Computed values

| Formula | Space group | Case | Theory | Remark | Result |
|---|---|---|---|---|---|
| tetragonal ScHfInGa | P4mm, No. 99 | - | r2SCAN | - | resistivity–mean free path product along the worst axis 22.0 ×10⁻¹⁶ Ω m²; spin polarization of the current 6 % |
| monoclinic Cs2MoO2S2 | C2/c, No. 15 | (001) plane strained biaxially by -3.6% | r2SCAN | - | lowest ω_opt(Γ) (< 0 if imaginary) 27.10 cm-1; average electronic part of the relative permittivity 3.320; zero-frequency electronic refractive index (directional average) 1.822 |
| triclinic BaV8O21 | P-1, No. 2 | missing vanadium atom, 2i site, fractional coordinates 0.46, 0.18, 0.08, growth regime where this defect forms most readily | r²SCAN with HSE06 band edges | further charges may be stable | energy of defect formation with the Fermi level at the gap centre 4.68 eV |
| tetragonal AcSBr | P4/nmm, No. 129 | - | vdW-DF2 | - | formation enthalpy -2.49 eV per atom |